With r2SCAN+D3(BJ), we obtain for 1T-ZrS2 a cell volume (3 atoms) of 68.20 Å³.
With r²SCAN, we obtain for Be2Zn3SSe4 [#119] a volume of the conventional unit cell of 396.4 Å³ and a number of formula units Z of 2.
With PET-OMat-S (machine-learned potential), we obtain for Ca2Rh3Pd [R-3m] a cell volume V (hexagonal axes) of 328.6 Å³ and a number of atoms in the cell of 18.
With r²SCAN, we obtain for La2Ag3 [#139] a unit-cell volume (Z = 2) of 255.2 Å³.
Calculations on ZnSnSi4O10 [#130] with r²SCAN yield a unit-cell volume of 822.4 Å³ and a number of formula units Z of 4.
Calculations on Tl23Cu8TcBr48 [P-1] with r2SCAN+U+rVV10 yield a unit cell volume (80 atoms) of 2346 Å³ and a volume per atom of 29.32 Å³.
Calculations on SnF2 [#107] with optB86b-vdW yield a unit-cell volume of 100.7 Å³ and a number of formula units Z of 2.
With r²SCAN, we obtain for W2Si [#70] a unit-cell volume of 691.4 Å³, a number of atoms in the cell of 48 and a volume per atom of 14.40 Å³.
With r²SCAN, we obtain for Ca3Mg4In4 [Immm] a unit-cell volume (Z = 2) of 592.9 Å³.
With r²SCAN, we obtain for TiO(SeO4) [#14] a cell volume V (Z = 4) of 371.8 Å³ and a volume per atom of 13.28 Å³.
With MACE-MPA-0 (machine-learned potential), we obtain for CrCo2 [#71] a unit cell volume of 64.34 Å³ and a number of atoms in the cell of 6.
With LDA, we obtain for Ti2Se3S [#8] a unit-cell volume of 232.9 Å³ and a number of formula units Z of 2.